Calculated properties

At the r²SCAN level, ordered Sr0.5Ca0.5Mg15O16 [P4/mmm, no. 123] shows a DOS effective mass m_d* of the conduction band of 0.36 m0, an effective density of states at the conduction band edge at 300 K of 5.5e+18 per cm³, an E_CB2 − E_CB1 of 2.24 eV, a hole effective mass m_p* of 2.7 m0, a density-of-states mass m_d* for holes of 4.7 m0 and an effective density of states for holes at T = 300 K of 2.5e+20 per cm³.

According to r²SCAN, Ca2LaBiO6 [P2_1/c, no. 14] has a DOS effective mass m_d* of the conduction band of 0.89 m0, an effective density of states at the conduction band edge at 300 K of 2.1e+19 per cm³, an E_CB2 − E_CB1 of 0.27 eV, a hole effective mass m_p* of 2.7 m0, a density-of-states mass m_d* for holes of 3.0 m0 and an effective density of states for holes at T = 300 K of 1.3e+20 per cm³.